First-principles data

monoclinic TlBi(CO3)2 in #15; r2SCAN meta-GGA; EFG Vzz (Tl): -6.19 ×10²¹ V/m²; quadrupole asymmetry parameter for thallium: 0.14; EFG Vzz (Bi): 19.8 ×10²¹ V/m²; quadrupole asymmetry parameter for bismuth: 0.51; magnitude of e²qQ/h at the Bi site: 202 MHz; highest Bi NQR frequency: 33.0 MHz
tetragonal Hf4Rh3Cu in #139; r2SCAN meta-GGA; EFG Vzz (Hf): -2.21 ×10²¹ V/m²; quadrupole asymmetry parameter for hafnium: 0.62; magnitude of e²qQ/h at the Hf site: 180 MHz; highest Hf NQR frequency: 37.0 MHz; EFG Vzz (Cu): -0.72 ×10²¹ V/m²; quadrupole asymmetry parameter for copper: 0.00